compound & symmetry & theory & remark & result \\
\hline
Mn$_{2}$GeMoO$_{7}$ & #8 & PBE+U & another spin order may be lower & magnetic moment 10.00 μB/formula unit \\
HgIr$_{2}$O$_{6}$ & #12 & DFT-r2SCAN & - & magnetic moment 0.00 μB per formula unit \\
HgZrS$_{2}$ & #166 & r2SCAN+rVV10 & - & magnetic moment 0.00 μB/formula unit \\
K2ZnSnO4 & I-4 & DFT-HSE06 & - & net magnetic moment 0.00 μB per formula unit \\
Fe$_{10}$SnPb & #12 & PBEsol+SOC & another spin order may be lower & magnetic moment 23.57 μB/formula unit \\
Li$_{2}$ZnF$_{4}$ & #227 & DFT-r2SCAN & - & total magnetic moment 0.00 μB per formula unit \\
ErPdSb & F-43m & r2SCAN+rVV10 & 4f moments left out & total spin moment 0.00 μB/formula unit \\
VP$_{2}$O$_{7}$ & #14 & r2SCAN+U & the magnetic order is undecided & total spin moment per formula unit 1.0 μB \\
Mg$_{3}$TiO$_{2}$(BO$_{3}$)$_{2}$ & #11 & DFT-r2SCAN & - & total magnetic moment 0.00 μB/formula unit \\
LiCuFe4O8 & R3m & DFT-r2SCAN & - & total magnetic moment 8.00 μB per formula unit \\
SnO & #176 & DFT-PBE & - & net magnetic moment 0.00 μB per formula unit \\
Fe$_{7}$Al$_{8}$ & #12 & DFT-r2SCAN & the magnetic order is undecided & total spin moment 14.16 μB per formula unit \\
TaTe$_{2}$ & #194 & DFT (LDA) & - & total spin moment per formula unit 0.00 μB \\
HfNb$_{3}$Co$_{8}$ & #156 & DFT-r2SCAN & - & total magnetic moment per formula unit 12.0 μB \\
MgCdS2 & I-42d & DFT-r2SCAN & - & net magnetic moment 0.00 μB per formula unit \\
CoRu & #51 & DFT-r2SCAN & - & net moment 0.00 μB/formula unit \\
hexagonal Sc$_{3}$In & - & AM05 & - & total magnetization per formula unit 1.11 μB \\
Si$_{3}$As$_{2}$Se$_{3}$ & #13 & r2SCAN+rVV10 & - & total magnetic moment 0.00 μB/formula unit \\
CoGeF$_{8}$ & #215 & r2SCAN+U & the magnetic order is undecided & magnetic moment 5.0 μB per formula unit \\
V$_{2}$SeS$_{3}$ & #12 & r2SCAN+rVV10 & - & net moment 2.0 μB/formula unit \\
NaGdSe$_{2}$ & #166 & mBEEF & other calculations of this phase find no net moment & total magnetic moment per formula unit 7.0 μB \\
pyrochroite H2MnO2 & P-3m1 & DFT (LDA) & not the ground state & magnetic moment per formula unit 5.0 μB \\
SnSO$_{4}$ & #62 & DFT-HSE06 & - & net moment per formula unit 0.00 μB \\
RbY$_{2}$CuS$_{4}$ & #63 & DFT-HSE06 & - & net moment 0.00 μB/formula unit \\
Ni$_{2}$Rh$_{5}$Pt$_{2}$ & #12 & DFT-r2SCAN & - & net magnetic moment 6.00 μB per formula unit \\
TaCo2Al & Fm-3m & DFT-PBEsol & - & magnetic moment 1.94 μB per formula unit \\
YBi$_{3}$O$_{4}$S$_{2}$ & #6 & DFT-r2SCAN & - & magnetic moment 0.00 μB per formula unit \\
VZr$_{2}$Se$_{6}$ & #162 & BEEF-vdW & another spin order may be lower & total moment μ$_{tot}$ 1.11 μB per formula unit \\
Al15ZrW8O48 & P1 & DFT-HSE06 & the magnetic order is undecided & total magnetic moment per formula unit 1.00 μB \\
NbB12 & Fm-3m & DFT-r2SCAN & - & total spin moment 0.00 μB per formula unit \\
rocksalt YO & - & DFT-PBEsol & - & magnetic moment per formula unit 0.00 μB \\
LiSrAgSiS$_{4}$ & #82 & HSE06+D3 & - & total spin moment per formula unit 0.00 μB \\